DFT results

1. CdAuF$_{5}$ [P-1], biaxially strained by -2.25% in the (001) plane, cell otherwise fixed: G0W0+BSE E$_{b}$^exc of the direct-exciton ground state 4.303 eV, excitation energy of the lowest-lying bright excitonic state 5.616 eV, refractive index n at 589 nm with electron-hole interaction 1.544